Calculated properties

Mg5Se4S (Immm) / derived from diffusion Monte Carlo on cohesion (with LDA's fixed nodes) and from the RPA on formation and cohesion (on r2SCAN's orbitals) / RPA underestimation of the cohesive energy 0.15 eV/atom